crystal & space group & method & result \\
\hline
CdIn2SiO6 & R3 & DFT-r2SCAN & cell volume (hexagonal axes) 343.3 Å³; number of atoms in the cell 30 \\
full-Heusler TiPd₂Sn & - & DFT-r2SCAN & cell volume 264.4 Å³; number of formula units Z 4 \\
LuSc3B8 & P6/mmm & PET-OMat-S (machine-learned potential) & conventional cell volume (12 atoms) 124.5 Å³ \\
Ca₂BeAsP & Cmc2₁ & r²SCAN+rVV10 & unit cell volume 435.2 Å³; number of atoms in the cell 20 \\